Computed values

Ta4W5Mo4 in C2/m by DFT (r2SCAN) -> computed Eg^SOC 0.00 eV
HfMn2Si2 in I4/mmm by DFT (r2SCAN) -> reflectivity (450 nm) 45 %, reflectivity (550 nm) 51 %, reflectivity (633 nm) 52 %, reflectivity (650 nm) 51 %